Al5N2P3 in R3m was studied in GAM, where its m_e* equals 0.21 mₑ.

Ba4 Fe1 O12 Pu3 in P-1 was studied in r2SCAN+U, where its m_e* equals 23.00 mₑ.

Cl8 Cr1 Ge2 Rb1 in P-3 was studied in r2SCAN+U+rVV10, where its m_e* equals 3.60 mₑ.

C21H23NO5S in P1 was studied in r2SCAN+rVV10, where its m_e* equals 12.00 mₑ.

La4InAgS8 in F-43m was studied in LDA, where its m_e* equals 0.22 mₑ.

InBiTe2 in R3m was studied in vdW-DF2, where its m_e* equals 0.16 mₑ.

Within r²SCAN, CsAcGeO4 in P21/m is found to have a m_e* of 0.42 mₑ.

Within LDA, CaInO2I in C2/m is found to have a m_e* of 0.29 mₑ.

Within r2SCAN+rVV10, Al2 La1 Lu1 O6 in Imm2 is found to have a m_e* of 0.81 mₑ.

CaIBr in P21/m was studied in r2SCAN+rVV10, where its m_e* equals 0.80 mₑ.

Br6 Hg1 Rb2 Tl2 in C2/m was studied in r2SCAN+rVV10, where its m_e* equals 1.40 mₑ.

Al3 As1 Ga1 P1 Sb2 in Amm2 was studied in PBEsol (remark: doubtful: the gap is so narrow that the bands may be inverted), where its m_e* equals 0.09 mₑ.

Within HISS, CSe2 in P42/mnm (at 2 GPa) is found to have a m_e* of 0.66 mₑ.

Within PBEsol, Ag2 F4 Zn1 in Aem2 is found to have a m_e* of 0.63 mₑ.

chlorogermane in Cmc21 (under biaxial strain of +2% in the (001) plane, other dimensions fixed) was studied in HSE06+D3, where its m_e* equals 0.59 mₑ.

Cs1 K1 S3 V1 in C2/m was studied in r2SCAN+rVV10, where its m_e* equals 3.00 mₑ.